Simulation summary

Task: estimate the r2SCAN result for Ti$_{5}$Pt [No. 65].
Answer: bulk elastic modulus 140 GPa

Task: estimate the r2SCAN+rVV10 result for Y$_{4}$AsTe$_{3}$ [No. 65].
Answer: density 6.03 g/cc, formation energy ΔE$_{cp}$ relative to the most competing phases 18 meV atom⁻¹, atomization energy per atom 5.14 eV/atom and Fermi-level density of states 0.42 per eV per atom

Task: estimate the mBJ result for BaZrAsPO8 [Cm] (-2.4% biaxial strain in the (001) plane, other dimensions held).
Answer: calculated E$_{g}$ (direct) 5.386 eV

Task: estimate the r2SCAN result for Ti$_{3}$Rh$_{4}$Cu [No. 166].
Answer: volume-normalised absorption cross-section of a small spherical particle in water over 400–700 nm 7.5 μm²/μm³ and volume-normalised absorption cross-section of a small spherical particle in water over 700–1350 nm 4.4 μm²/μm³

Task: estimate the rev-vdW-DF2 result for C$_{6}$H$_{12}$N$_{2}$PdS$_{4}$ [No. 2] (at 4.5 GPa).
Answer: hole effective mass (harmonic mean over directions) 2.083 m0

Q: What does r2SCAN+rVV10 give for a neutral sulfur monovacancy in BaAg$_{2}$S$_{2}$ [No. 164] (S-rich)?
A: The formation energy is 3.03 eV.

Task: estimate the r2SCAN result for CrFe14Ge [Cmmm].
Answer: N(E$_{F}$) 0.62 per eV per atom

Task: estimate the PBEsol result for the Mo$_{6}$Cr$_{7}$ (10$\bar{1}$1) surface [No. 166] (4.1 Å film) (remark: doubtful).
Answer: average nearest-neighbour interatomic distance 2.392 Å, slab thickness d between the centres of the outermost atoms 3.331 Å and closest atom–atom distance 2.314 Å

Q: What does r2SCAN give for Mg8Ag2In [Imm2]?
A: The average QTAIM charge of Mg is 1.33 e, the average QTAIM charge of Ag is -3.66 e and the average QTAIM charge of In is -3.30 e.

Task: estimate the r2SCAN+rVV10 result for Pd$_{2}$PtSe$_{6}$ [No. 12].
Answer: exfoliation energy 20.7 meV Å⁻², energy per atom required to isolate a layer from the bulk 81 meV atom⁻¹ and exfoliation energy for a more favorable stacking order 26.3 meV Å⁻²

Q: What does PBEsol give for Zn$_{2}$In$_{2}$PNO$_{2}$ [No. 6]?
A: The enthalpy of formation is -0.66 eV/atom.

Q: What does HSE06 give for a random substitutional alloy of Cu$_{2}$Zn$_{0.375}$Mg$_{0.625}$SiS$_{4}$ [No. 31]?
A: The conduction band edge near k = (0, 0, 0.4) relative to the VBM is 3.12 eV and the conduction band edge near k = (0, 0, 0.22) relative to the VBM is 3.30 eV.

Task: estimate the HSE06 result for Co2NiAl3 [C2/m].
Answer: calculated energy gap 0.00 eV

Task: estimate the r2SCAN shifted to the HSE06 gap result for BiNb$_{3}$O$_{9}$ [No. 11].
Answer: n$_{∞}$ 2.41, electronic dielectric constant 5.82, RI at 589 nm 2.53, long-wavelength birefringence 0.116, Δn at 589 nm 0.145 and Abbe no. 16

Task: estimate the r2SCAN result for KSeO$_{2}$Cl [No. 11].
Answer: E$_{hull}$ 31 meV atom⁻¹, atomization energy per atom 3.36 eV/atom and density 2.75 g/cc

Task: estimate the r2SCAN+rVV10 result for Cs₆PtCl₂ [Pnnm].
Answer: N(E$_{F}$) with SOC 0.14 per eV per atom

Task: estimate the r2SCAN result for InPO$_{4}$·2H$_{2}$O [No. 14] (at 300 K).
Answer: median velocity of the phonons responsible for heat conduction 2.8 km/s

Task: estimate the r2SCAN result for Hf2Zr2Al3 [P6/mmm].
Answer: calculated E$_{g}$^SOC 0.00 eV

Q: What does r2SCAN give for MgHfZrIn [No. 10]?
A: The density is 7.886 g/cc, the mean Zr–neighbor distance (12 nearest neighbors) is 3.122 Å and the mean Hf–neighbor distance (12 nearest neighbors) is 3.122 Å.

Task: estimate the r2SCAN with HSE06 band edges result for N on O's site in TiSnO4 [I41md] (site 8b at 0 0.2 0.24).
Answer: charge-state transition level (−/0) referenced to the VBM 1.61 eV and charge-state transition level (−/0) under the CBM 1.82 eV

Q: What does r2SCAN give for HgH$_{2}$P$_{4}$O$_{12}$ [No. 14]?
A: The O 2p PDOS per atom integrated over occupied states is 5.0 and the VBM-referenced center of mass of the occupied O 2p partial DOS is -3.28 eV.

Task: estimate the DD-RSH-CAM result for a lithium-on-zinc antisite defect in Li$_{2}$ZnSnSe$_{4}$ [No. 7].
Answer: charge-state transition level (−/+) referenced to the VBM 0.94 eV and charge-state transition level (−/+) under the CBM 2.32 eV

Task: estimate the r2SCAN result for Fr3KTe2O8 [P-3m1].
Answer: E$_{hull}$ 2 meV atom⁻¹, density 5.54 g/cc and formation energy with SOC -1.493 eV/atom

Task: estimate the r2SCAN result for HfZr4N5 [I4/m].
Answer: Hf 5d PDOS per atom integrated over occupied states 2.3, occupied Hf 5d band center relative to the Fermi level -4.79 eV, Zr 4d PDOS per atom integrated over occupied states 2.5, occupied Zr 4d band center relative to the Fermi level -4.26 eV, N 2p PDOS per atom integrated over occupied states 4.1 and occupied N 2p band center relative to the Fermi level -5.45 eV

Q: What does PBEsol give for Y3Ru4Si12 [Cmce]?
A: The electrical resistivity at 300 K is 120.0 μΩ cm.

Task: estimate the HSE06 result for Sr$_{3}$GaSb$_{3}$ [No. 14].
Answer: calculated energy gap 0.79 eV

Task: estimate the LDA result for CuAlSeTe [No. 24].
Answer: enthalpy of formation -0.46 eV/atom

Q: What does r2SCAN give for Rb$_{2}$PmPuO$_{6}$ [No. 225]?
A: The Pu-site m$_{spin}$ magnitude (incl. SOC, excl. 4f moments) is 1.12 μB.

Task: estimate the r2SCAN result for Cu$_{6}$Ag [No. 139] (remark: metallic, and in good metals electrons carry most of the heat).
Answer: ratio of bulk to shear moduli (K/G) 3.30, P-wave velocity V$_{P}$ 4.73 km/s, S-wave velocity V$_{S}$ 2.20 km/s, average acoustic velocity 2.48 km/s, Θ$_{D}$ 319 K and κ$_{min}$ 0.95 W/m·K

Task: estimate the r2SCAN+rVV10 result for Rb$_{3}$InPu$_{3}$S$_{8}$ [No. 166].
Answer: spin polarization P of the electric current 100 %

Q: What does r2SCAN give for DyCu₂Ge₂ [I4/mmm]?
A: The volume-normalised absorption cross-section of a small spherical particle in water over 400–700 nm is 16 μm²/μm³ and the volume-normalised absorption cross-section of a small spherical particle in water over 700–1350 nm is 5.5 μm²/μm³.

Q: What does r2SCAN give for ordered Na$_{0.2}$Li$_{0.8}$Cl [No. 12]?
A: The electron effective mass along a direction 12° from [001] is 0.47 m0 and the m$_{e}$* perpendicular to that axis is 0.48 m0.